Computed values

Formula, Symmetry, System, Method, Remark, Result
triclinic Y4Zr3O12, P-1, "Cl_{O}, 2i Wyckoff site with reduced coordinates (0.41, 0.58, 0.18)", r²SCAN with HSE06 band edges, -, transition level above valence band (+1/0) 4.85 eV; transition level below conduction band (+1/0) 0.98 eV
orthorhombic Cu2CdSiTe2S2, Fmm2, P_{Si}, r²SCAN with HSE06 band edges, -, transition level above valence band (+1/0) 0.76 eV; transition level below conduction band (+1/0) 0.41 eV; transition level above valence band (0/-1) 0.84 eV; transition level below conduction band (0/-1) 0.33 eV
YVO4, Cmcm, Zr on Y's site, r²SCAN with HSE06 band edges, further charges may be stable, transition level above valence band (+1/0) 3.73 eV; transition level below conduction band (+1/0) 1.15 eV
MgZnSe2, Pmn21, "Zn on Se's site, site 2a at 0 0.38 0.26", hybrid DFT (HSE06), further charges may be stable, transition level above valence band (+2/0) 1.66 eV; transition level below conduction band (+2/0) 1.32 eV
rhombohedral Cd4SeS3, R3m, N_{Se}, hybrid DFT (HSE06), further charges may be stable, transition level above valence band (0/-1) 0.42 eV; transition level below conduction band (0/-1) 1.29 eV
tetragonal zinc tetraphosphide, P4_12_12, "C_{P}, Wyckoff 8b, (x, y, z) = (0.07, 0.68, 0.8)", r²SCAN with HSE06 band edges, further charges may be stable, transition level above valence band (0/-1) 0.55 eV; transition level below conduction band (0/-1) 1.00 eV
monoclinic palladium selenite, C2/m, "V_{O}, 8j, frac. coords. 0.22 0.31 0.71", DD-RSH-CAM, further charges may be stable, transition level above valence band (+1/0) 0.39 eV; transition level below conduction band (+1/0) 3.35 eV
cubic YAlF6, Fm-3m, H_{i}, hybrid DFT (HSE06), -, transition level above valence band (+1/-1) 6.43 eV; transition level below conduction band (+1/-1) 3.14 eV
monoclinic ZrO2, P21/c, Ga on Zr's site, hybrid DFT (HSE06), the host may rearrange around Ga_Zr(+1), transition level above valence band (+1/0) 0.48 eV; transition level below conduction band (+1/0) 4.73 eV
hexagonal lanthanum oxide, -, nearest-neighbor H_{i}–N_{O} pair, PBE0, the host may rearrange around N_O–H_i(+2), transition level above valence band (+2/0) 1.93 eV
monoclinic Na2Ga2GeO6, C2/m, vanadium atom occupying a Ga lattice site, r²SCAN with HSE06 band edges, -, transition level above valence band (+2/+1) 1.45 eV; transition level below conduction band (+2/+1) 3.70 eV; transition level above valence band (+1/0) 2.63 eV; transition level below conduction band (+1/0) 2.52 eV; transition level above valence band (0/-1) 4.66 eV; transition level below conduction band (0/-1) 0.49 eV
orthorhombic magnesium metasilicate, Pbca, "F_{O}, 8c site (0.19, 0.57, 0.98)", r²SCAN with HSE06 band edges, -, transition level above valence band (+1/-1) 5.62 eV; transition level below conduction band (+1/-1) 1.14 eV
rhombohedral BaMg3(CO3)4, R32, "N_{O}, 9e (0.59, 0, 0.5)", r²SCAN with HSE06 band edges, -, transition level above valence band (+1/0) 0.19 eV; transition level below conduction band (+1/0) 6.63 eV; transition level above valence band (0/-1) 2.60 eV; transition level below conduction band (0/-1) 4.22 eV
Al3O3N, R-3m, N vacancy, hybrid DFT (HSE06), further charges may be stable, transition level above valence band (+3/+2) 1.13 eV; transition level below conduction band (+3/+2) 4.72 eV; transition level above valence band (+2/+1) 1.56 eV; transition level below conduction band (+2/+1) 4.29 eV; transition level above valence band (+1/0) 5.15 eV; transition level below conduction band (+1/0) 0.71 eV
cubic Er2MgSe4, Fd-3m, Er_{Mg}, r²SCAN+rVV10 with HSE06 band edges, 4f levels left out, transition level above valence band (+1/0) 2.15 eV; transition level below conduction band (+1/0) 0.03 eV
ZrCuSiAs-type LaZnAsO, -, H_{i}, r²SCAN with HSE06 band edges, -, transition level above valence band (+1/-1) 0.82 eV; transition level below conduction band (+1/-1) 0.48 eV